First-principles data

compound  symmetry  method  result
orthorhombic gadolinium scandate  -  r²SCAN  volume of the conventional unit cell 250.2 Å³; number of atoms in the cell 20; volume per atom 12.51 Å³
GaP3N6  P21/c, No. 14  r2SCAN+rVV10  volume of the conventional unit cell (Z = 4) 459.2 Å³
chalcopyrite cadmium silicon arsenide  I-42d, No. 122  r²SCAN  volume of the conventional unit cell 383.5 Å³; number of atoms in the cell 16
titanium iron palladium antimonide Ti2FePdSb2  I-42d, No. 122  HSE06  volume of the conventional unit cell 427.5 Å³; number of formula units Z 4